DFT results

With Slack's formula on r2SCAN's elastic constants, we obtain for orthorhombic BiHfTaO6 (space group Pna2_1) a phonon thermal conductivity at room temperature (Slack model) of 4.8 W m⁻¹ K⁻¹.